DFT results

[r²SCAN] MnAu₄Zn₇ [P-1]: volume of the conventional unit cell (Z = 1) = 183.6 Å³
[PBEsol] KNa₂Au₃C₆ [C2/m]: cell volume (24 atoms) = 476.9 Å³
[r²SCAN] La₃Ir₄Zn₄ [Immm]: cell volume = 433.8 Å³, number of atoms in the cell = 22
[HSE06] mullite-type Bi₂Al₄O₉: cell volume V = 358.2 Å³, number of formula units Z = 2
[PBE] MnP-type IrSi [Pnma]: unit cell volume (Z = 4) = 115.1 Å³, volume per atom = 14.39 Å³
[PBE] lead metasilicate [Pm-3m]: volume of the conventional unit cell (Z = 1) = 52.61 Å³
[HSE06] PbMgO₃ [R-3]: cell volume V (hexagonal axes) = 362.7 Å³, number of atoms in the cell = 30, volume per atom = 12.09 Å³
[r²SCAN] LuAu4 [I4/m]: volume of the conventional unit cell (Z = 2) = 185.8 Å³
[r²SCAN+rVV10] Ag₂TiBr₆ [P-31m]: volume of the unit cell (Z = 1) = 249.5 Å³
[MACE-MPA-0 (machine-learned potential)] Be₂Zn₃Se₅ [R3m]: conventional cell volume (hexagonal axes, Z = 3) = 637.1 Å³
[r²SCAN] WSbAsO₆ [Pc]: unit cell volume (Z = 2) = 254.9 Å³
[PBE+D3(BJ)] Hg₂ZnS₃ [C2]: conventional cell volume = 262.3 Å³, number of atoms in the cell = 12
[r²SCAN+U] BaFeO3 [R-3m]: volume of the unit cell (hexagonal axes, Z = 9) = 602.6 Å³
[r²SCAN] indium(III) chloride [C2/m]: unit cell volume (Z = 4) = 449.6 Å³
[PBEsol] Hf₂CN [R-3m]: unit cell volume (hexagonal axes) = 142.1 Å³, number of formula units Z = 3
[r²SCAN+U] K₄MgNp₃O₁₂ [Im-3m]: conventional cell volume (40 atoms) = 593.6 Å³
[PBEsol] W₂Ru₇Ni [P3m1]: volume of the conventional unit cell (Z = 1) = 135.9 Å³, volume per atom = 13.59 Å³
[r²SCAN] KSr₂Ir₆Si₆ [Fmmm]: unit cell volume = 1082 Å³, number of atoms in the cell = 60
[rev-vdW-DF2] Zr2WTiTe8 [C2/m]: volume of the conventional unit cell = 657.6 Å³, number of formula units Z = 2
[PBE] Cr3PO7 [R3m]: unit cell volume (hexagonal axes, 33 atoms) = 385.5 Å³, volume per atom = 11.68 Å³
[HSEsol] Y₇ScIn₈Te₁₆ [R-3m]: unit cell volume (hexagonal axes, 96 atoms) = 3088 Å³
[PBE] rock-salt cupric oxide: unit cell volume (Z = 4) = 76.55 Å³
[LDA] AgLi [R-3m]: cell volume V (hexagonal axes) = 84.96 Å³, number of atoms in the cell = 6, volume per atom = 14.16 Å³
[r²SCAN] BaPb₂ [Pnma]: conventional cell volume (24 atoms) = 931.6 Å³